Computed values

Sb4AlNAs4 [I-4] | MACE-MPA-0 (machine-learned potential) (remark: doubtful: it relaxed to a cell whose proportions differ from the given one's by over 8%; without LO-TO splitting) | highest Γ-point phonon frequency 311 1/cm
YSH [P6_3/mmc], (11-20) in-plane biaxial strain of +2% | vdW-DF-cx (remark: without LO-TO splitting) | highest Γ-point phonon frequency 1244 1/cm
BaScGeF [P4/nmm], (110) in-plane biaxial strain of -1% | r²SCAN (remark: without LO-TO splitting) | highest Γ-point phonon frequency 261 1/cm
CaIn2As2 [P6_3/mmc] | r2SCAN+rVV10 (remark: without LO-TO splitting) | highest Γ-point phonon frequency 233 1/cm